Simulation summary

PBEsol0 gives MgCd3S4 in P-43m a conventional cell volume (8 atoms) of 192.0 Å³.
DFT (PBEsol) predicts that Sc₅GaN₆ in P2/m has a conventional cell volume of 130.6 Å³ and a number of atoms in the cell of 12.
PET-MAD-S 1.6 (machine-learned potential) gives PdCu₅Zn₆ in Cmmm a conventional cell volume (24 atoms) of 306.2 Å³.
DFT (r2SCAN) gives BaRu2Sn2 in Fddd a conventional cell volume (40 atoms) of 1010 Å³.
r2SCAN+U+rVV10 gives CaCrB₂O₅ in P1̄ a conventional cell volume (18 atoms) of 203.8 Å³ and a volume per atom of 11.32 Å³.
hybrid DFT (HSE06) predicts that MgZnTe₂ in Pmc2₁ has a conventional cell volume of 250.9 Å³, a number of atoms in the cell of 8 and a volume per atom of 31.36 Å³.
r2SCAN+rVV10 predicts that La₃SnS₃ in C2 has a conventional cell volume of 726.6 Å³, a number of formula units Z of 4 and a volume per atom of 25.95 Å³.
r2SCAN+D3(BJ) gives Y₂Pt₂In in Immm a conventional cell volume of 216.3 Å³ and a number of atoms in the cell of 10.
DFT (PBE) predicts that CaMgFeH₆ in P3̄m1 has a conventional cell volume (Z = 2) of 167.9 Å³.
DFT (LDA) gives HfZrAsP in P6̄m2 a conventional cell volume of 145.4 Å³ and a number of atoms in the cell of 8.
PET-OMat-S (machine-learned potential) predicts that La2FeGe4 in Amm2 has a conventional cell volume (Z = 2) of 308.2 Å³ and a volume per atom of 22.02 Å³.
DFT (PBEsol) predicts that AlGa₃SbAs₃ in Pm has a conventional cell volume of 192.7 Å³ and a number of formula units Z of 1.
DFT (r2SCAN) gives LiPdGaF₆ in P3̄1c a conventional cell volume (Z = 2) of 204.1 Å³.
DFT (PBE) predicts that alpha-LiSiNO has a conventional cell volume of 160.7 Å³ and a number of formula units Z of 4.
DFT (r2SCAN) predicts that RhPt₇ in Fm3̄m has a conventional cell volume (32 atoms) of 484.5 Å³.
DFT (PBEsol) predicts that zirconium monohydride in Pm3̄ has a conventional cell volume of 192.6 Å³ and a number of atoms in the cell of 16.
hybrid DFT (HSE06) gives ZnPtF6 in P-31c a conventional cell volume of 202.5 Å³ and a number of atoms in the cell of 16.
BEEF-vdW predicts that Pd₂CuSn₂ in P3̄m1 has a conventional cell volume (Z = 1) of 98.04 Å³ and a volume per atom of 19.61 Å³.
DFT (r2SCAN) predicts that Rb₂SeCl₄ in P4/mmm has a conventional cell volume (Z = 1) of 234.3 Å³ and a volume per atom of 33.47 Å³.
hybrid DFT (HSE06) predicts that V10CrMo in C2/m (remark: doubtful: it relaxed to a cell whose proportions differ from the given one's by over 8%) has a conventional cell volume (Z = 2) of 314.1 Å³.
DFT (PBEsol) gives In4Al2P3Sb3 in R3 a conventional cell volume (hexagonal axes) of 1002 Å³ and a number of formula units Z of 3.
PET-MAD-S 1.6 (machine-learned potential) predicts that LaY₃O₆ in Cm has a conventional cell volume (Z = 2) of 287.2 Å³.
DFT (r2SCAN) predicts that ScHf₂Pt₃SnGeBi in Imm2 has a conventional cell volume (18 atoms) of 379.8 Å³.
r2SCAN+rVV10 gives Bi3InTe6 in Pm a conventional cell volume (40 atoms) of 1411 Å³.